First-principles data

V₄O₅(AsO₄)₂ (space group P1) / r²SCAN / largest spin moment within a sphere 0.82 μB
La2MnNi3As4 (space group P-4m2) / r²SCAN / largest spin moment within a sphere 3.71 μB
CrPdPt₂ (space group P4/mmm) / r²SCAN / largest spin moment within a sphere 3.31 μB
OsOCl3 (space group P42/mnm) / r2SCAN+rVV10 / largest spin moment within a sphere 0.82 μB / best other order less best altermagnet -49 meV per magnetic atom
Gd₂HfS₅ (space group Pnma) / r²SCAN / largest spin moment within a sphere 6.99 μB / best other order less best altermagnet -1.4 meV per magnetic atom
Mn₃Rh₁₂Ir (space group P4/mmm) / r²SCAN / largest spin moment within a sphere 3.75 μB
NiAl₂TeO₆ (space group C2/c) / r2SCAN+U / largest spin moment within a sphere 1.70 μB
Cu₃Ti(PO₄)₄ (space group Pm) / r²SCAN / largest spin moment within a sphere 0.63 μB
anti-ThCr2Si2-type Gd₂BiO₂ / r²SCAN / largest spin moment within a sphere 6.85 μB
K3UTe4 (space group P2/c) / r2SCAN+rVV10 / largest spin moment within a sphere 1.71 μB
Mg₂ZnNiO₄ (space group P2/m) / r2SCAN+U / largest spin moment within a sphere 1.70 μB
Ti₂VIn (space group P4/mmm) / r²SCAN / largest spin moment within a sphere 1.53 μB
Na-ordered P2-NaCo₂O₄ (space group Pmmn) / r2SCAN+U / largest spin moment within a sphere 1.05 μB / best other order less best altermagnet -8.5 meV per magnetic atom; vs measured: Na0.5CoO2 (alloy, Pmmn): ordered moment 0.34 μB (for Co, Co1 site (larger moment), low temperature, neutron diffraction)
NiRh₄Ir₂Pt₂ (space group C2/m) / r²SCAN / largest spin moment within a sphere 0.88 μB
Sr₄RuNbO₈ (space group Cmmm) / r²SCAN / largest spin moment within a sphere 0.60 μB
Ca2VO4 (space group P21/c) / r2SCAN+U / largest spin moment within a sphere 0.68 μB / best other order less best altermagnet -4.3 meV per magnetic atom
Ra₂MgNpO₆ (space group Fm-3m) / r2SCAN+U / largest spin moment within a sphere 1.06 μB
Na2GdIO6 (space group P21/c) / r²SCAN / largest spin moment within a sphere 6.84 μB / mean spin splitting in the top 1 eV of filled states 0.015 eV / mean spin splitting in the bottom 1 eV of empty states 0.008 eV / best other order less best altermagnet 0.0 meV per magnetic atom
YbMnSi (space group Pnma) / r²SCAN / largest spin moment within a sphere 3.73 μB / best other order less best altermagnet -90 meV per magnetic atom
K4RuO5 (space group C2) / r²SCAN / largest spin moment within a sphere 0.87 μB
Sr₂BiMnS₅ (space group Cmc2₁) / r²SCAN / largest spin moment within a sphere 3.46 μB / best other order less best altermagnet -14 meV per magnetic atom
HfVF₆ (space group C2/m) / r2SCAN+U / largest spin moment within a sphere 2.28 μB
BaPdCm₂O₅ (space group P4/mbm) / r²SCAN / largest spin moment within a sphere 6.31 μB / best other order less best altermagnet -0.3 meV per magnetic atom
Mn₃Ti₅O₁₆ (space group Cm) / r2SCAN+U / largest spin moment within a sphere 2.63 μB
Y₄AgAl (space group P4/mmm) / r²SCAN / largest spin moment within a sphere 0.30 μB
MgNiO2 (space group P4/mmm) / r2SCAN+U / largest spin moment within a sphere 1.65 μB
Mg₅VO₆ (space group C2/m) / r2SCAN+U / largest spin moment within a sphere 2.24 μB
Sr₂MnPdO₆ (space group R-3m) / r2SCAN+U / largest spin moment within a sphere 2.59 μB
TiNb₃S₆ (space group P6₃22) / r²SCAN / largest spin moment within a sphere 0.77 μB / best other order less best altermagnet -119 meV per magnetic atom
Fr₂AgCoF₆ (space group Immm) / r2SCAN+U / largest spin moment within a sphere 3.12 μB
Sr₂YWO₆ (space group C2/m) / r2SCAN+U / largest spin moment within a sphere 0.42 μB
GdPt₃ (space group Pm-3m) / r²SCAN / largest spin moment within a sphere 7.01 μB